{"compound": "Zr₂Rh₅Ir", "space_group": "Pbam", "method": "DFT-r2SCAN", "Bader volume averaged over Zr sites [Å³]": 11.6, "Bader volume averaged over Rh sites [Å³]": 16.1, "Bader volume averaged over Ir sites [Å³]": 18.1}
{"compound": "Tl₂UPuS₄", "space_group": "P2/m", "method": "r²SCAN+rVV10", "Bader volume averaged over Tl sites [Å³]": 30.3, "Bader volume averaged over U sites [Å³]": 20.9, "Bader volume averaged over Pu sites [Å³]": 20.8, "Bader volume averaged over S sites [Å³]": 28.3}
{"compound": "KAc5Se8", "space_group": "I-4", "method": "r²SCAN+rVV10", "Bader volume averaged over K sites [Å³]": 19.1, "Bader volume averaged over Ac sites [Å³]": 24.9, "Bader volume averaged over Se sites [Å³]": 33.6}
{"compound": "YMgAlS₄", "space_group": "Imma", "method": "DFT-r2SCAN", "Bader volume averaged over Y sites [Å³]": 13.9, "Bader volume averaged over Mg sites [Å³]": 5.8, "Bader volume averaged over Al sites [Å³]": 5.7, "Bader volume averaged over S sites [Å³]": 31.2}
{"compound": "SrY₄In₅", "space_group": "P4/mmm", "method": "DFT-r2SCAN", "Bader volume averaged over Sr sites [Å³]": 21.4, "Bader volume averaged over Y sites [Å³]": 18.7, "Bader volume averaged over In sites [Å³]": 36.3}
{"compound": "MnH₁₀As₄O₁₆", "space_group": "P1̄", "method": "r²SCAN+U+rVV10", "Bader volume averaged over Mn sites [Å³]": 9.8, "Bader volume averaged over H sites [Å³]": 1.5, "Bader volume averaged over As sites [Å³]": 7.9, "Bader volume averaged over O sites [Å³]": 16.9}
{"compound": "ordered SrSn₀.₅Ge₀.₅", "space_group": "Amm2", "method": "DFT-r2SCAN", "Bader volume averaged over Sr sites [Å³]": 22.2, "Bader volume averaged over Sn sites [Å³]": 43.3, "Bader volume averaged over Ge sites [Å³]": 39.8}
{"compound": "Zr₆Fe₂Ir", "space_group": "Immm", "method": "DFT-r2SCAN", "Bader volume averaged over Zr sites [Å³]": 17.2, "Bader volume averaged over Fe sites [Å³]": 19.5, "Bader volume averaged over Ir sites [Å³]": 30.7}
{"compound": "CoGaCrO₄", "space_group": "P4₁22", "method": "r²SCAN+U", "Bader volume averaged over Co sites [Å³]": 8.6, "Bader volume averaged over Ga sites [Å³]": 8.8, "Bader volume averaged over Cr sites [Å³]": 7.5, "Bader volume averaged over O sites [Å³]": 11.7}
{"compound": "LaY₂MgN", "space_group": "P4/mmm", "method": "DFT-r2SCAN", "Bader volume averaged over La sites [Å³]": 28.6, "Bader volume averaged over Y sites [Å³]": 22.0, "Bader volume averaged over Mg sites [Å³]": 34.6, "Bader volume averaged over N sites [Å³]": 16.7}
{"compound": "La₂CrN₃", "space_group": "Immm", "method": "DFT-r2SCAN", "Bader volume averaged over La sites [Å³]": 18.7, "Bader volume averaged over Cr sites [Å³]": 12.2, "Bader volume averaged over N sites [Å³]": 14.0}
{"compound": "FrPO₂N₂H₄", "space_group": "P4₃2₁2", "method": "DFT-r2SCAN", "Bader volume averaged over Fr sites [Å³]": 38.6, "Bader volume averaged over P sites [Å³]": 3.2, "Bader volume averaged over O sites [Å³]": 18.7, "Bader volume averaged over N sites [Å³]": 17.1, "Bader volume averaged over H sites [Å³]": 3.4}
{"compound": "Zr₅Fe₃", "space_group": "P4/mmm", "method": "DFT-r2SCAN", "Bader volume averaged over Zr sites [Å³]": 17.7, "Bader volume averaged over Fe sites [Å³]": 19.2}
{"compound": "Rb₂Sc₂ZrTe₆", "space_group": "C2/m", "method": "r²SCAN+rVV10", "Bader volume averaged over Rb sites [Å³]": 30.1, "Bader volume averaged over Sc sites [Å³]": 11.8, "Bader volume averaged over Zr sites [Å³]": 15.1, "Bader volume averaged over Te sites [Å³]": 46.5}
{"compound": "Y₄MgGe₄", "space_group": "Pnma", "method": "DFT-r2SCAN", "Bader volume averaged over Y sites [Å³]": 17.0, "Bader volume averaged over Mg sites [Å³]": 7.3, "Bader volume averaged over Ge sites [Å³]": 32.3}
{"compound": "PtBiAs", "space_group": "P2₁3", "method": "DFT-r2SCAN", "Bader volume averaged over Pt sites [Å³]": 21.7, "Bader volume averaged over Bi sites [Å³]": 23.7, "Bader volume averaged over As sites [Å³]": 19.9}
{"compound": "Ag₃IrBr₇", "space_group": "Cm", "method": "r²SCAN+rVV10", "Bader volume averaged over Ag sites [Å³]": 21.9, "Bader volume averaged over Ir sites [Å³]": 16.1, "Bader volume averaged over Br sites [Å³]": 31.3}
{"compound": "Ta₃Si", "space_group": "I4̄", "method": "DFT-r2SCAN", "Bader volume averaged over Ta sites [Å³]": 16.5, "Bader volume averaged over Si sites [Å³]": 17.8}
{"compound": "Pd5Cu2Ag2", "space_group": "P-1", "method": "DFT-r2SCAN", "Bader volume averaged over Pd sites [Å³]": 15.7, "Bader volume averaged over Cu sites [Å³]": 11.8, "Bader volume averaged over Ag sites [Å³]": 15.2}
{"compound": "AuZr2O2", "space_group": "I4/mmm", "method": "DFT-r2SCAN", "Bader volume averaged over Au sites [Å³]": 27.2, "Bader volume averaged over Zr sites [Å³]": 12.8, "Bader volume averaged over O sites [Å³]": 10.9}
{"compound": "RbCaAcCl₆", "space_group": "P3̄1c", "method": "r²SCAN+rVV10", "Bader volume averaged over Rb sites [Å³]": 29.1, "Bader volume averaged over Ca sites [Å³]": 13.1, "Bader volume averaged over Ac sites [Å³]": 25.0, "Bader volume averaged over Cl sites [Å³]": 38.5}
{"compound": "CrSnS₂", "space_group": "C2/m", "method": "DFT-r2SCAN", "Bader volume averaged over Cr sites [Å³]": 9.3, "Bader volume averaged over Sn sites [Å³]": 28.3, "Bader volume averaged over S sites [Å³]": 23.0}
{"compound": "C16H13NO2", "space_group": "P-1", "method": "r²SCAN+rVV10", "Bader volume averaged over C sites [Å³]": 9.7, "Bader volume averaged over H sites [Å³]": 6.4, "Bader volume averaged over O sites [Å³]": 14.8, "Bader volume averaged over N sites [Å³]": 16.4}
{"compound": "Y11Ta5O28", "space_group": "Pm", "method": "DFT-r2SCAN", "Bader volume averaged over Y sites [Å³]": 12.4, "Bader volume averaged over Ta sites [Å³]": 10.1, "Bader volume averaged over O sites [Å³]": 13.7}
{"compound": "C₁₄H₁₈I₂N₂P₂", "space_group": "P2₁", "method": "r²SCAN+rVV10", "Bader volume averaged over C sites [Å³]": 10.8, "Bader volume averaged over H sites [Å³]": 6.6, "Bader volume averaged over P sites [Å³]": 14.8, "Bader volume averaged over N sites [Å³]": 12.2, "Bader volume averaged over I sites [Å³]": 50.8}
{"compound": "Mg(VO)₂(PO₄)₂", "space_group": "C2", "method": "r²SCAN+U", "Bader volume averaged over Mg sites [Å³]": 4.9, "Bader volume averaged over V sites [Å³]": 8.0, "Bader volume averaged over P sites [Å³]": 2.8, "Bader volume averaged over O sites [Å³]": 15.7}
{"compound": "Zr₄IrAu", "space_group": "P4/mmm", "method": "DFT-r2SCAN", "Bader volume averaged over Zr sites [Å³]": 17.8, "Bader volume averaged over Ir sites [Å³]": 25.1, "Bader volume averaged over Au sites [Å³]": 25.7}
{"compound": "C12H8Cl2O9Pb2S2", "space_group": "P-1", "method": "r²SCAN+rVV10", "Bader volume averaged over Pb sites [Å³]": 22.6, "Bader volume averaged over H sites [Å³]": 5.2, "Bader volume averaged over C sites [Å³]": 10.3, "Bader volume averaged over O sites [Å³]": 15.3, "Bader volume averaged over S sites [Å³]": 5.1, "Bader volume averaged over Cl sites [Å³]": 31.1}
{"compound": "Cs₆H₅Br", "space_group": "C2/m", "method": "r²SCAN+rVV10", "Bader volume averaged over Cs sites [Å³]": 42.6, "Bader volume averaged over H sites [Å³]": 21.5, "Bader volume averaged over Br sites [Å³]": 45.1}
{"compound": "SrMoCoP2", "space_group": "I-4m2", "method": "DFT-r2SCAN", "Bader volume averaged over Sr sites [Å³]": 18.8, "Bader volume averaged over Mo sites [Å³]": 15.5, "Bader volume averaged over Co sites [Å³]": 12.8, "Bader volume averaged over P sites [Å³]": 22.7}
{"compound": "ScMg4", "space_group": "I4/mmm", "method": "DFT-r2SCAN", "Bader volume averaged over Sc sites [Å³]": 19.5, "Bader volume averaged over Mg sites [Å³]": 23.7}
{"compound": "La₂Rh₄ZnGa₃", "space_group": "P4̄m2", "method": "DFT-r2SCAN", "Bader volume averaged over La sites [Å³]": 21.2, "Bader volume averaged over Rh sites [Å³]": 21.4, "Bader volume averaged over Zn sites [Å³]": 14.5, "Bader volume averaged over Ga sites [Å³]": 15.0}